Computed values

Crystal; Symmetry; Functional; Remark; Result
NiAl2; P-3m1; EAM (force field); doubtful: it relaxed to a cell whose proportions differ from the given one's by over 8%; conventional cell volume (Z = 1) 44.54 Å³
Y2ScGaN4; R3m; DFT-PBEsol; -; "cell volume (hexagonal axes, 24 atoms) 294.2 Å³; volume per atom 12.26 Å³"
BaCuO2; #65; HSE12s; -; cell volume (Z = 4) 241.4 Å³
Zn2VO4; Imma; DFT-HSE06; -; "cell volume V (28 atoms) 296.5 Å³; volume per atom 10.59 Å³"
Mg3HgS2SeTe; #8; r²SCAN+D4+SOC; -; "unit cell volume 424.2 Å³; number of atoms in the cell 16"
URh2B2C; I4/mmm; DFT-r2SCAN; -; "volume of the conventional unit cell 147.8 Å³; number of formula units Z 2"
Sr2CaPt4Sb3; #115; DFT-r2SCAN; -; "cell volume V 237.9 Å³; number of formula units Z 1; volume per atom 23.79 Å³"
BaCuTeF; P4/nmm; DFT-PBEsol; -; "volume of the unit cell 176.3 Å³; number of formula units Z 2; volume per atom 22.03 Å³"
double perovskite Cs2NaInBr6; -; r²SCAN+D3(BJ); -; cell volume V (Z = 4) 1360 Å³
ordered Sn0.5Si0.5C; #115; LAK; -; "volume of the unit cell 52.82 Å³; number of atoms in the cell 4"
C6H4CdN6O8Pb2; #15; r²SCAN+rVV10; -; "unit cell volume 1146 Å³; number of atoms in the cell 108; volume per atom 10.61 Å³"
YZr2; #191; DFT-PBEsol; -; "volume of the unit cell 73.62 Å³; number of formula units Z 1"